Simulation summary

According to r²SCAN, ScGdGe2O7 (C2) has a magnetic moment per formula unit of 7.00 μB. According to LAK, Mn6Al2O (P-3m1) (remark: another spin order may be lower) has a magnetic moment per formula unit of 21.33 μB. According to r²SCAN, In2PdLa (Cmcm) has a magnetic moment per formula unit of 0.00 μB. At the r²SCAN level, Cu2Ag2Co (Fmmm) (remark: another spin order may be lower) shows a magnetic moment per formula unit of 1.78 μB. At the r²SCAN+U level, Ba2CeSbO6 (C2/m) shows a magnetic moment per formula unit of 1.0 μB. According to r²SCAN+rVV10, tellurium disulfide (TeS2) (P21212) has a magnetic moment per formula unit of 0.00 μB. According to PBE+D2, Ni2CoRu (R-3m) (remark: another spin order may be lower) has a magnetic moment per formula unit of 2.66 μB. According to HSE06, TiLaRbO4 (P4/nmm) has a magnetic moment per formula unit of 0.00 μB. At the r²SCAN+U level, GaScMgO4 (P4122) shows a magnetic moment per formula unit of 0.00 μB. According to r²SCAN, Pa3AgO2N4 (R-3m) has a magnetic moment per formula unit of 0.00 μB. At the HSE06+D3(BJ) level, VS2 (Fmm2) (remark: other calculations of this phase find no net moment) shows a magnetic moment per formula unit of 1.00 μB. According to r²SCAN, LuHS (P-6m2) has a magnetic moment per formula unit of 0.00 μB. According to r²SCAN, SrMg2In2N4 (P-3m1) has a magnetic moment per formula unit of 0.00 μB. According to mBEEF, Mn4HfAs2 (P42/mnm) (remark: doubtful; another spin order may be lower) has a magnetic moment per formula unit of 6.24 μB. At the HSEsol level, cadmium silicon phosphide (CdSiP2) (Pna21) shows a magnetic moment per formula unit of 0.00 μB. According to r²SCAN+rVV10, MgCs2Te2 (P42/mcm) has a magnetic moment per formula unit of 0.00 μB. According to r²SCAN, Sn2Ba (P-3m1) has a magnetic moment per formula unit of 0.00 μB. According to r²SCAN+rVV10, ScPb5KO12 (Pnma) has a magnetic moment per formula unit of 0.00 μB. According to r²SCAN+rVV10, Sc2GeS (R-3m) has a magnetic moment per formula unit of 0.00 μB. At the r²SCAN+rVV10 level, tetragonal AuCsCl3 perovskite (I4/mmm) shows a magnetic moment per formula unit of 0.00 μB. At the r²SCAN+rVV10 level, ZrCe3Tl3Se8 (R-3m) shows a magnetic moment per formula unit of 3.0 μB. According to r²SCAN+rVV10, BeCd4Te5 (I-4) has a magnetic moment per formula unit of 0.00 μB. According to r²SCAN, MoTi5 (P4/mmm) has a magnetic moment per formula unit of 0.00 μB. According to r²SCAN, InMg2Ge2 (P4/mbm) has a magnetic moment per formula unit of 0.00 μB.